Calculated properties

LaSH (P6̄m2), at 6 GPa by r2SCAN => atomic volume 17.2 Å³ per atom
CsZnAs (P4/nmm) by r2SCAN => ΔE_f -0.53 eV/atom
SrSc₂(SeO₃)₄ (P1̄), chlorine at the oxygen position (Cl_O), 2i site at (0.15, 0.65, 0.9), under the growth conditions most favorable for the defect by r2SCAN with HSE06 band edges => E_form (E_F at midgap) 1.99 eV
CaSb₂HfO₆ (R3) by HSE06 => calculated E_gap 4.46 eV